Computed values

## a-Al0.3Si0.3Y0.26P0.14O1.79
r2SCAN+rVV10 results
remark: a learned potential made the glass; this method failed its lab check; its conductivities tend to be low
Allen-Feldman thermal conductivity at 600 K: 0.902 W/mK

## C7H8Cl2O4 (C2, monoclinic), at 2 GPa
HSE06+D3 results
remark: doubtful: two programs disagree under rVV10
mh* (harmonic average over directions): 8.723 mₑ

## Sr2CaSn8 (C2/m)
r2SCAN meta-GGA results
Drude plasma energy ħΩ_p: 3.12 eV
root-mean-square Fermi velocity: 6.05 ×10⁵ m/s
ρ0λ product: 32.4 ×10⁻¹⁶ Ω m²
lowest plasma frequency ωp: 2.73 eV
max. plasma freq.: 3.68 eV
electrical resistivity times electron mean free path (ρ·λ) for transport along the best axis: 23.4 ×10⁻¹⁶ Ω m²

## La10OSe14 (I41/acd)
rVV10 results
enthalpy of formation: -2.16 eV per atom

## Au3Ho3Sb4 (I-43d, cubic)
r2SCAN meta-GGA results
remark: 4f levels left out
convex hull distance ΔE_hull: 0.0 meV per atom
ρ_calc: 10.92 g/cm3
ΔHf (incl. SOC): -0.916 eV per atom

## strontium thiocyanate (C2/c, monoclinic)
HSE06 hybrid DFT results
calculated electronic band gap: 5.01 eV

## Ni3Y4Ge12 (Pmm2, orthorhombic)
r2SCAN meta-GGA results
enthalpy of formation: -0.57 eV per atom

## Fd-3m Ge(111) on I4/mmm Bi2O2Te(101)
r2SCAN+rVV10 results
ideal work of separation: 1.01 J/m2
minimum distance across the interface d_min: 1.82 angstrom

## Sr2PO3N (Pnma, orthorhombic), hydrogen at an interstitial site
r2SCAN with HSE06 band edges results
(-/+) level relative to the valence band maximum: 3.41 eV
(-/+) level's depth below the conduction band minimum: 1.84 eV

## Sr4LiSi4N8F (P4nc, tetragonal), at 600 K
r2SCAN meta-GGA results
phonon thermal conductivity along the a axis: 2.9 W/mK
κL,b: 2.9 W/mK
lattice thermal conductivity along the c axis: 4.0 W/mK

## tin antimonide (I4mm, tetragonal)
r2SCAN+rVV10 results
spectral extent of optical hyperbolicity: 0.39 eV
absorptive part ε2 of the interband dielectric function averaged from 800 to 2500 nm: 14

## GeVO4 (I41md, tetragonal), (310)-oriented surface, 2 O termination above 2 O, GeV and 2 O and, on the other side, 2 O termination above GeV
r2SCAN+U results
mean surface energy γ: 1.07 J/m2
occupied surface-state energy relative to the VBM: 1.01 eV
average of the principal surface stresses (mean of both faces, tension positive): 1.9 N/m

## Mg3Ba2H10 (C2/m, monoclinic), conduction electrons
HSE06 with spin–orbit coupling results
thermopower S with 1e+18 carriers/cm³ at 900 K: -621 μV K⁻¹
thermopower S with 1e+19 carriers/cm³ at 900 K: -424 μV K⁻¹
thermopower S with 1e+20 carriers/cm³ at 900 K: -233 μV K⁻¹
thermopower S with 1e+21 carriers/cm³ at 900 K: -83 μV K⁻¹

## MoRh3Zn2 (P4/mmm)
DFT (PBEsol) results
calculated electronic band gap: 0.00 eV

## Zn2Ag3Mg2 (C2/m, monoclinic)
r2SCAN meta-GGA results
imaginary part of the interband dielectric function at 3 eV: 10
imaginary part of the interband dielectric function at 5 eV: 2.3

## monoclinic hafnium oxide, complex formed by a scandium atom occupying a hafnium lattice site and a calcium atom occupying a hafnium lattice site
HSE06 hybrid DFT results
remark: the host may rearrange around Ca_Hf–Sc_Hf(0)
net spin magnetic moment ms at defect charge 0: 1 μB